- NaRh2P2 (I4/mmm, No. 139), element: Rh: DFT-r2SCAN average screening-induced shift of the rhodium 3d5/2 level 0.30 eV